Compound & Space group & Case & Functional & Electronic specific-heat coefficient γ [mJ/(mol K²)] \\
\hline
BaLaNi$_{2}$P$_{2}$ & P$\bar{3}$m1, trigonal & - & PBEsol+DMFT & 6.846 \\
Heusler NbRu$_{2}$Ga & - & - & PBEsol+DMFT & 0.544 \\
Mn2Al5Ga & Pnnm & - & PBEsol+DMFT & 30.616 \\
ordered Nb$_{3}$Mo$_{0.25}$W$_{0.75}$ & I4/mmm, tetragonal & +1% isotropic strain within the (001) plane & PBEsol+DMFT & 11.460 \\
CuAg5ZnO8 & Immm & - & PBEsol+DMFT & 16.52 \\
Ir$_{3}$Fe & Cmcm, orthorhombic & +1% isotropic strain within the (001) plane & PBEsol+DMFT & 18.792 \\
Ru$_{2}$Ga$_{3}$ & I4/mmm, tetragonal & - & PBEsol+DMFT & 4.415 \\
NiBiTe & P3m1 & - & PBEsol+DMFT & 3.090 \\